DFT results

Task: estimate the r²SCAN+U result for Mn3Fe5O12 (space group P1).
Answer: total magnetic moment per atom 0.00 Bohr magnetons per atom

Q: What does r²SCAN+U give for K3U2NpO9 (space group P-3m1)?
A: The total magnetic moment per atom is 0.00 Bohr magnetons per atom.

Q: What does r²SCAN+rVV10 give for Ni11Ge2Te4 (space group P4mm) (remark: the magnetic order is undecided)?
A: The total magnetic moment per atom is 0.02 Bohr magnetons per atom.

Task: estimate the r²SCAN+U+rVV10 result for Cs2KVI6 (space group C2/m).
Answer: total magnetic moment per atom 0.20 Bohr magnetons per atom